WGe [P213, cubic]
functional: HSE06
volume of the conventional unit cell (Z = 4): 122.0 Å³
volume per atom: 15.25 Å³

Cu12GeV4S16 [R3m]
functional: r2SCAN
volume of the conventional unit cell (hexagonal axes, 99 atoms): 1911 Å³

MnNbSi [P-62m, hexagonal]
functional: r2SCAN
volume of the conventional unit cell: 129.4 Å³
number of atoms in the cell: 9
volume per atom: 14.38 Å³

Mn2CN2S [P-6m2, hexagonal]
functional: r2SCAN
volume of the conventional unit cell (6 atoms): 80.40 Å³

TiZr6Y17O36 [P1, triclinic]
functional: r2SCANh
volume of the conventional unit cell: 854.4 Å³
number of atoms in the cell: 60
volume per atom: 14.24 Å³

Bi2Ba3TeO9 [P-3c1, trigonal]
functional: r2SCAN+rVV10
volume of the conventional unit cell: 488.7 Å³
number of atoms in the cell: 30

Mg3PAs [Cmme, orthorhombic]
functional: PET-OMAD-S+D3(BJ) (machine-learned potential)
volume of the conventional unit cell (20 atoms): 429.7 Å³
volume per atom: 21.48 Å³

SrIr2Si2 [I4/mmm]
functional: HSE06
volume of the conventional unit cell (Z = 2): 176.2 Å³

Rb2Cu3RhF12 [R-3m]
functional: r2SCAN
volume of the conventional unit cell (hexagonal axes): 817.6 Å³
number of formula units Z: 3

Pd4CuAuPt2 [I4/mmm, tetragonal]
functional: EAM (force field)
volume of the conventional unit cell (16 atoms): 233.1 Å³
volume per atom: 14.57 Å³

Rb2RaBr4 [I-42d]
functional: r2SCAN+rVV10
volume of the conventional unit cell: 1014 Å³
number of atoms in the cell: 28

Sn2CGe [P63mc]
functional: PBEsol
volume of the conventional unit cell: 173.9 Å³
number of atoms in the cell: 8

LuN2 [Fm-3m]
functional: r2SCAN
volume of the conventional unit cell (Z = 4): 153.3 Å³
volume per atom: 12.77 Å³

ReSTe [R3m, rhombohedral]
functional: optB88-vdW
volume of the conventional unit cell (hexagonal axes): 194.9 Å³
number of atoms in the cell: 9

Bi2SnSe4 [Fmmm, orthorhombic]
functional: PBEsol
volume of the conventional unit cell: 792.0 Å³
number of formula units Z: 4

ZnAgIn2 [Fm-3m, cubic]
functional: r2SCAN
volume of the conventional unit cell: 335.2 Å³
number of formula units Z: 4

AlZnZr2 [Pmmm, orthorhombic]
functional: SevenNet-0 (machine-learned potential)
volume of the conventional unit cell: 76.22 Å³
number of atoms in the cell: 4

AuSbAs [P3m1]
functional: r2SCAN+D4
volume of the conventional unit cell: 65.14 Å³
number of atoms in the cell: 3
volume per atom: 21.71 Å³

FeMn [Pm-3m, cubic]
functional: LDA
volume of the conventional unit cell (Z = 1): 20.65 Å³

LiPaVS4 [Imma]
functional: r2SCAN
volume of the conventional unit cell (28 atoms): 597.2 Å³

SCl5PO [P-1, triclinic]
functional: r2SCAN+rVV10
volume of the conventional unit cell: 398.7 Å³
number of formula units Z: 2

CsCl-type GaRu
functional: vdW-DF2
volume of the conventional unit cell: 30.22 Å³
number of formula units Z: 1

AlGaIn2O6 [P1, triclinic]
functional: PBEsol
remark: doubtful: it relaxed to a cell whose proportions differ from the given one's by over 8%
volume of the conventional unit cell (10 atoms): 116.5 Å³

InFe2U [Fm-3m, cubic]
functional: r2SCAN
remark: doubtful
volume of the conventional unit cell (Z = 4): 281.6 Å³

Ru2Nb5Ta [I4/mmm, tetragonal]
functional: r2SCAN
volume of the conventional unit cell (16 atoms): 269.9 Å³
volume per atom: 16.87 Å³

BiTi2Hf2Sb [I4mm, tetragonal]
functional: PET-MAD-S 1.6 (machine-learned potential)
volume of the conventional unit cell (Z = 2): 247.5 Å³

Sn8InZn7Cu16PTe7Se24 [Cm, monoclinic]
functional: HSEsol
volume of the conventional unit cell (128 atoms): 3066 Å³

Al7Si2N9 [Pnma, orthorhombic]
functional: r2SCAN
volume of the conventional unit cell: 771.1 Å³
number of atoms in the cell: 72

Bi2Ir [P21/c, monoclinic]
functional: PBEsol
volume of the conventional unit cell (12 atoms): 294.8 Å³
volume per atom: 24.56 Å³

ZrSb2O6F2 [P-3m1, trigonal]
functional: rev-vdW-DF2
volume of the conventional unit cell (Z = 1): 165.5 Å³
volume per atom: 15.05 Å³

Eu3TlC [Pm-3m]
functional: r2SCAN
volume of the conventional unit cell: 136.4 Å³
number of formula units Z: 1
volume per atom: 27.29 Å³

Sn2TiHf3 [Fmm2, orthorhombic]
functional: r2SCAN
volume of the conventional unit cell: 513.9 Å³
number of atoms in the cell: 24